Computed values

formula	space group	case	theory	remark	result
LaZnSbO	P4/nmm, #129	-	r2SCAN	-	Cv(50 K) 34.8 J/(mol K); Cv(100 K) 63.6 J/(mol K); Cv(200 K) 85.6 J/(mol K); Cv(298 K) 92.4 J/(mol K); Cv(600 K) 97.6 J/(mol K); Cv(1000 K) 99.2 J/(mol K)
CaTa2O6	P42/mnm	-	r2SCAN	-	vibrational entropy at 50 K 14.4 J/(mol K); vibrational entropy at 100 K 46.8 J/(mol K); vibrational entropy at 200 K 117.9 J/(mol K); vibrational entropy at 298 K 180.0 J/(mol K); vibrational entropy at 600 K 314.1 J/(mol K); vibrational entropy at 1000 K 423.0 J/(mol K)
ScCu2Ge2	I4/mmm, #139	-	r2SCAN	-	ΔE_hull 43 meV atom⁻¹; cohesive energy 4.32 eV atom⁻¹; Fermi-level density of states 0.21 per eV per atom; bare Sommerfeld coefficient 2.45 mJ/(mol K²); density ρ 6.74 g/cm3
amorphous Ge9Se91	-	-	r2SCAN+rVV10	a learned potential made the glass	S_vib(300 K) 5.26 k_B per atom; zero-point vibrational energy 25.3 meV atom⁻¹
epsilon-Cu3Sn	Cmcm, #63	-	r2SCAN	-	vibrational entropy at 50 K 18.4 J/(mol K); vibrational entropy at 100 K 57.6 J/(mol K); vibrational entropy at 200 K 116.0 J/(mol K); vibrational entropy at 298 K 153.6 J/(mol K); vibrational entropy at 600 K 222.0 J/(mol K); vibrational entropy at 1000 K 272.4 J/(mol K)
SrAl2Ge2	P-3m1, #164	-	r2SCAN	-	vibrational entropy at 50 K 13.5 J/(mol K); vibrational entropy at 100 K 49.0 J/(mol K); vibrational entropy at 200 K 111.5 J/(mol K); vibrational entropy at 298 K 156.0 J/(mol K); vibrational entropy at 600 K 239.5 J/(mol K); vibrational entropy at 1000 K 302.5 J/(mol K)
Ni7Zn	Fm-3m, #225	-	PBEsol+DMFT	-	linear specific heat coefficient γ 102.08 mJ/(mol K²)
RbLi4Ag3Cl12	Im-3, #204	-	r2SCAN	-	ΔE_hull 24 meV atom⁻¹; cohesive energy 2.86 eV atom⁻¹; Fermi-level density of states 0.74 per eV per atom; bare Sommerfeld coefficient 35.0 mJ/(mol K²); density ρ 3.31 g/cm3
CaTi4S8	C2/m, #12	-	r2SCAN	-	ΔE_hull 6 meV atom⁻¹; cohesive energy 5.12 eV atom⁻¹; Fermi-level density of states 0.48 per eV per atom; bare Sommerfeld coefficient 14.7 mJ/(mol K²); density ρ 2.90 g/cm3
A15 Mo3Pt	Pm-3n, #223	-	PBEsol+DMFT	-	linear specific heat coefficient γ 11.804 mJ/(mol K²)
Sr3Ti2O6	I4/mmm, #139	-	PBEsol+DMFT	-	linear specific heat coefficient γ 13.00 mJ/(mol K²)
BaPd12B6	R-3m, #166	-	r2SCAN	-	ΔE_hull 64 meV atom⁻¹; cohesive energy 4.94 eV atom⁻¹; Fermi-level density of states 0.34 per eV per atom; bare Sommerfeld coefficient 15.2 mJ/(mol K²); density ρ 9.33 g/cm3
KMnVO4	R-3, #148	-	a learned potential, harmonic, at constant volume, on a structure that the potential relaxed and DFT didn't	-	harmonic heat capacity at 298 K by a learned potential 135.8 J/(mol K)
IrO3 (iridium(VI) oxide)	P6_322, #182	-	r2SCAN	-	ΔE_hull 106 meV atom⁻¹; cohesive energy 4.52 eV atom⁻¹; Fermi-level density of states 0.63 per eV per atom; bare Sommerfeld coefficient 5.92 mJ/(mol K²); density ρ 9.54 g/cm3; formation energy with SOC -0.639 eV atom⁻¹
Y5Pd2In	I4/mcm	-	r2SCAN	-	ΔE_hull 16 meV atom⁻¹; cohesive energy 4.55 eV atom⁻¹; Fermi-level density of states 0.95 per eV per atom; bare Sommerfeld coefficient 17.92 mJ/(mol K²); density ρ 6.13 g/cm3
Ce3NdSm4N8	R-3m, #166	-	r2SCAN	-	ΔE_hull 3 meV atom⁻¹; Fermi-level density of states 0.46 per eV per atom; bare Sommerfeld coefficient 17.1 mJ/(mol K²); density ρ 8.14 g/cm3; μ_tot (excl. Nd 4f and Sm 4f moments) 0.00 μB per formula unit
CaAu8Sb3	P1, #1	-	r2SCAN	-	ΔE_hull 98 meV atom⁻¹; cohesive energy 3.24 eV atom⁻¹; Fermi-level density of states 0.36 per eV per atom; bare Sommerfeld coefficient 10.2 mJ/(mol K²); density ρ 13.14 g/cm3; formation energy with SOC -0.147 eV atom⁻¹
(111)-oriented Ti3Sb surface	Pm-3m, #221	4.7 Å film	PBEsol+DMFT	-	linear specific heat coefficient γ 24.152 mJ/(mol K²)
ZnGa3Al4	Pmna, #53	-	r2SCAN	-	ΔE_hull 81 meV atom⁻¹; cohesive energy 2.96 eV atom⁻¹; Fermi-level density of states 0.36 per eV per atom; bare Sommerfeld coefficient 6.88 mJ/(mol K²); density ρ 4.90 g/cm3
PdCu2Au	Fm-3m	-	r2SCAN	-	ΔE_hull 14 meV atom⁻¹; cohesive energy 3.95 eV atom⁻¹; Fermi-level density of states 0.28 per eV per atom; bare Sommerfeld coefficient 2.68 mJ/(mol K²); density ρ 12.95 g/cm3; formation energy with SOC -0.134 eV atom⁻¹
Na2CrNpO6	P2_1/c, #14	-	r2SCAN	-	ΔE_hull 87 meV atom⁻¹; cohesive energy 5.17 eV atom⁻¹; Fermi-level density of states 0.03 per eV per atom; bare Sommerfeld coefficient 0.7 mJ/(mol K²); density ρ 6.14 g/cm3; formation energy with SOC -2.497 eV atom⁻¹
RhNi7	Fm-3m, #225	-1.6% biaxial strain in the (001) plane	PBEsol+DMFT	-	linear specific heat coefficient γ 104.48 mJ/(mol K²)
β-CsBiS2	-	-	r2SCAN+rVV10	-	vibrational entropy at 50 K 41.2 J/(mol K); vibrational entropy at 100 K 84.8 J/(mol K); vibrational entropy at 200 K 142.4 J/(mol K); vibrational entropy at 298 K 179.6 J/(mol K); vibrational entropy at 600 K 247.6 J/(mol K); vibrational entropy at 1000 K 298.4 J/(mol K)
NbNi14Si	P4/mmm, #123	-	r2SCAN	-	ΔE_hull 57 meV atom⁻¹; cohesive energy 4.89 eV atom⁻¹; Fermi-level density of states 1.10 per eV per atom; bare Sommerfeld coefficient 41.4 mJ/(mol K²); density ρ 8.97 g/cm3
CaCuIn3	I4mm, #107	-	r2SCAN	-	ΔE_hull 45 meV atom⁻¹; cohesive energy 2.97 eV atom⁻¹; Fermi-level density of states 0.39 per eV per atom; bare Sommerfeld coefficient 4.55 mJ/(mol K²); density ρ 6.29 g/cm3
Sr2CaBi2	P-3m1	-	r2SCAN+rVV10	-	Cv(50 K) 72.0 J/(mol K); Cv(100 K) 106.0 J/(mol K); Cv(200 K) 119.5 J/(mol K); Cv(298 K) 122.5 J/(mol K); Cv(600 K) 124.0 J/(mol K); Cv(1000 K) 124.5 J/(mol K)
NiScF6	R-3	-	r2SCAN+U	-	vibrational entropy at 50 K 11.2 J/(mol K); vibrational entropy at 100 K 45.6 J/(mol K); vibrational entropy at 200 K 120.8 J/(mol K); vibrational entropy at 298 K 181.6 J/(mol K); vibrational entropy at 600 K 308.0 J/(mol K); vibrational entropy at 1000 K 406.4 J/(mol K)
CuMnIn4S8	R3m, #160	-	r2SCAN	-	vibrational entropy at 50 K 49 J/(mol K); vibrational entropy at 100 K 148 J/(mol K); vibrational entropy at 200 K 322 J/(mol K); vibrational entropy at 298 K 445 J/(mol K); vibrational entropy at 600 K 679 J/(mol K); vibrational entropy at 1000 K 855 J/(mol K)
Mn2RhIr	I4/mmm	-	r2SCAN	-	ΔE_hull 4 meV atom⁻¹; cohesive energy 5.20 eV atom⁻¹; Fermi-level density of states 0.64 per eV per atom; bare Sommerfeld coefficient 6.04 mJ/(mol K²); density ρ 12.41 g/cm3; formation energy with SOC -0.443 eV atom⁻¹
Ti2Co3Ga	P-3m1	-	PBEsol+DMFT	-	linear specific heat coefficient γ 34.158 mJ/(mol K²)
LiNbO3-type manganese metastannate (MnSnO3)	-	-	r2SCAN+U	-	Cv(50 K) 12.5 J/(mol K); Cv(100 K) 40.0 J/(mol K); Cv(200 K) 78.5 J/(mol K); Cv(298 K) 98.0 J/(mol K); Cv(600 K) 116.5 J/(mol K); Cv(1000 K) 121.5 J/(mol K)
Ba4SnGe	C2/c, #15	-	r2SCAN	-	ΔE_hull 82 meV atom⁻¹; cohesive energy 3.17 eV atom⁻¹; Fermi-level density of states 0.35 per eV per atom; bare Sommerfeld coefficient 5.04 mJ/(mol K²); density ρ 4.55 g/cm3; formation energy with SOC -0.624 eV atom⁻¹